r2SCAN+rVV10 predicts that La6Ge2Bi3Te (C2/m, no. 12) has a states at the Fermi level of 0.49 per eV per atom. r²SCAN gives RbPdAlF6 (rubidium palladium aluminum fluoride) (Pnma, no. 62) a gap slope with pressure of -37.8 meV/GPa, a calculated gap slope with log volume of 1.47 eV, a calculated least direct gap slope with log volume of 1.47 eV, a log moment slope with log volume of -0.05 and a hydrostatic bulk modulus of 38.9 GPa. a dielectric-dependent hybrid with spin–orbit coupling predicts that the β-Ga2O3–β-Ga0.5Al1.5O3 heterointerface, strained to β-Al0.5Ga1.5O3 (001) (remark: this method failed a lab check: barrier for holes) has a hole barrier from the first layer into the second of 0.286 eV. r²SCAN predicts that wurtzite GeSi (P6_3mc, no. 186) has a magnetic moment of 0.0 μB/atom.